According to r2SCAN+rVV10, Pnma NiSi(111) on Pnma PtSi(100), fit 2 has an ideal work of separation (W_sep) of 3.05 J/m^2, a smallest cross-interface atomic separation of 2.21 Å and a work function of NiSi minus that of PtSi of -0.708 eV.
According to DFT-r2SCAN, strontium calcium niobium oxide (Sr2CaNbO6) (C2/m) has a local magnetic moment on Nb of -0.03 μB.
At the PBE0 level, a tantalum–scandium defect pair (Ta_Zr–Sc_Zr) in monoclinic ZrO2 shows a double donor level (2+/+) above E_v of 0.67 eV, a donor level (+/0) above E_v of 0.76 eV and an acceptor level (0/-) above E_v of 5.16 eV.
At the DFT-r2SCAN level, NaEr(PO4)F (C2/m) shows a ΔH_f of -3.24 eV/atom.
According to DFT-r2SCAN, Zn2Ge2AsP3 (C2) has a band gap E_g neglecting spin-orbit coupling (r2SCAN) of 1.34 eV.
According to r2SCAN+rVV10, yttrium iron boride (Y2FeB) (R3m) has a computed E_g of 0.00 eV.
According to DFT-r2SCAN, the Ti-V-Pd compound TiVPd14 (P4/mmm) has a bulk resistivity times mean free path along the axis where the product is largest of 14.0 ×10⁻¹⁶ Ω m² and a degree of spin polarization of the current of -4 %.
At the r2SCAN with HSE06 band edges level, hafnium on the gallium site (Hf_Ga) in gallium nitride (GaN) (in the growth regime where the defect forms most readily) (remark: further charges may be stable) shows a defect formation energy E^f for a mid-gap Fermi level of 0.35 eV.
According to r2SCAN shifted to the HSE06 gap, Li4GeTcO6 (C2) has a RI (long-wavelength limit) of 1.98, an optical permittivity ε_opt of 3.92, a n(589 nm) of 2.03, an optical birefringence (λ → ∞) of 0.140, a birefringence at a wavelength of 589 nm of 0.170 and an Abbe value of 26.
At the r2SCAN+rVV10 level, the Ba-Rh-Au-Zn compound Ba4Rh2AuZn (P-6m2) shows a density of states at the Fermi level with spin-orbit coupling of 0.81 per eV per atom.
At the DFT-r2SCAN level, lead yttrium oxide (PbY6O12) (P-1) shows an energy above the convex hull of 60 meV/atom, a cohesive energy of 6.40 eV/atom, a volumetric mass density of 5.83 g/cm³ and a ΔE_f with SOC of -3.148 eV/atom.
According to isotropic Eliashberg theory in r2SCAN, ZnSc6S4 (Cmcm) has a T_c (iso. Eliashberg, r2SCAN, incl. any SOC correction) of 0.4 K.
According to DFT-r2SCAN, cerium nickel palladium germanide (Ce2NiPdGe4) (Amm2) has an energy above the convex hull of 10 meV/atom, a cohesive energy of 4.82 eV/atom and a volumetric mass density of 7.79 g/cm³.
At the DFT-r2SCAN level, calcium gold nitride (Ca3AuN) (Pm-3m) (-2.4% [001] uniaxial strain) shows a lowest ω_opt(Γ) (< 0 if imaginary) of 73.17 cm⁻¹.
According to r2SCAN+U, a random mixed crystal of LaTi0.5Pd0.5O3 (Pnma) has an average Ti–O bond length of 2.00 Å and an average Pd–O bond length of 2.25 Å.
According to DFT-HSE06, rubidium gold carbide (RbAuC2) (P42/mmc) has a computed E_g of 3.14 eV.